Computed values

With CHGNet 0.3.0 (machine-learned potential), we obtain for cristobalite-type BAsO$_{4}$ a unit cell volume of 144.0 Å³ and a number of atoms in the cell of 12. Calculations on orthorhombic Cu$_{2}$ZnSnS$_{4}$ (space group Fmm2, No. 42) with PET-OMat-S (machine-learned potential) yield a unit cell volume (32 atoms) of 650.6 Å³ and a volume per atom of 20.33 Å³. With r²SCAN, we obtain for cubic TiTaMnRu (space group F$\bar{4}$3m, No. 216) a unit cell volume (Z = 4) of 229.9 Å³ and a volume per atom of 14.37 Å³. With r²SCAN, we obtain for hexagonal ZrAuIn (space group P$\bar{6}$2c, No. 190) a unit cell volume of 366.5 Å³ and a number of atoms in the cell of 18. With PBEsol, we obtain for cubic AlSb (space group Pa$\bar{3}$, No. 205) a unit cell volume of 425.0 Å³, a number of atoms in the cell of 16 and a volume per atom of 26.56 Å³. Calculations on W3Mo (space group Cmmm) with EAM (force field) yield a unit cell volume (8 atoms) of 126.7 Å³ and a volume per atom of 15.84 Å³. Calculations on CuSn2 (space group Fm-3m) with r²SCAN yield a unit cell volume (12 atoms) of 265.6 Å³. With GFN1-xTB (tight binding), we obtain for cubic Pb$_{4}$TeSe$_{3}$ (space group Pm$\bar{3}$m, No. 221) a unit cell volume of 217.5 Å³, a number of formula units Z of 1 and a volume per atom of 27.19 Å³. With r²SCAN, we obtain for trigonal SrMgAu$_{2}$Ga$_{2}$ (space group P$\bar{3}$m1, No. 164) a unit cell volume (6 atoms) of 128.4 Å³. With PBE, we obtain for MoNiGeSi (space group P21/m) a unit cell volume of 116.4 Å³, a number of formula units Z of 2 and a volume per atom of 14.55 Å³. With r²SCAN+rVV10, we obtain for orthorhombic Cs$_{2}$TiOF$_{4}$ (space group Pna2$_{1}$, No. 33) a unit cell volume of 593.6 Å³ and a number of atoms in the cell of 32. With r²SCAN, we obtain for BiZnReO6 (space group P21212) a unit cell volume (Z = 2) of 249.3 Å³. With PET-OMAD-S (machine-learned potential), we obtain for tetragonal MgCdTe$_{2}$ (space group P4/mmm, No. 123) a unit cell volume of 105.5 Å³ and a number of formula units Z of 1. Calculations on Nb2AuC (space group R3m) with r²SCAN yield a unit cell volume (hexagonal axes, Z = 3) of 179.5 Å³. With r²SCAN+rVV10, we obtain for monoclinic Ta$_{3}$I$_{7}$ (space group C2/m, No. 12) a unit cell volume of 1348 Å³ and a number of atoms in the cell of 40. Calculations on Fe5O8 (space group P43212) with r²SCAN+U yield a unit cell volume (52 atoms) of 580.3 Å³. Calculations on RuIrO3 (space group R3c) with PET-OMat-S (machine-learned potential) (remark: doubtful: it relaxed to a cell whose proportions differ from the given one's by over 8%) yield a unit cell volume (hexagonal axes, 30 atoms) of 331.1 Å³ and a volume per atom of 11.04 Å³. With r²SCAN, we obtain for orthorhombic YZr$_{2}$N$_{3}$ (space group Immm, No. 71) a unit cell volume of 153.2 Å³ and a number of formula units Z of 2. With r²SCAN, we obtain for trigonal Li$_{2}$MgS$_{2}$ (space group P$\bar{3}$m1, No. 164) a unit cell volume of 160.6 Å³ and a number of formula units Z of 2. With r²SCAN, we obtain for orthorhombic MnFe$_{5}$Pd$_{2}$ (space group Pmmm, No. 47) a unit cell volume (Z = 1) of 105.8 Å³. With PBEsol, we obtain for tetragonal TiCo$_{3}$ (space group I4/mmm, No. 139) (remark: doubtful) a unit cell volume of 177.3 Å³, a number of formula units Z of 4 and a volume per atom of 11.08 Å³. Calculations on CaInF5 (space group C2/c) with r²SCAN yield a unit cell volume of 330.1 Å³ and a number of atoms in the cell of 28. Calculations on Bi2O3 (space group R3) with r²SCAN yield a unit cell volume (hexagonal axes, Z = 9) of 1429 Å³ and a volume per atom of 31.75 Å³. Calculations on monoclinic NiSn$_{2}$Te$_{3}$ (space group P2$_{1}$/m, No. 11) with r²SCAN+rVV10 yield a unit cell volume (Z = 8) of 1330 Å³.